First-principles data

Rb$_{5}$AgI$_{4}$ (#139) by strained cells' levels (r2SCAN, without spin-orbit coupling) -> valence-band deformation potential 1.0 eV
AgGaTe2 (I-42d) by strained cells' levels (r2SCAN, without spin-orbit coupling) -> valence-band deformation potential 2.8 eV
Sr$_{3}$In$_{2}$P$_{4}$ (#58) by strained cells' levels (r2SCAN, without spin-orbit coupling) -> valence-band deformation potential 2.4 eV
ordered ZnSe$_{0.25}$S$_{0.75}$ (#31) by strained cells' levels (r2SCAN, without spin-orbit coupling) -> valence-band deformation potential 2.2 eV